DFT results

When strontium iron ruthenium oxide (Sr8Fe2Ru2O13) (space group C2/m) is calculated with r²SCAN+U, the K_0 is 106 GPa.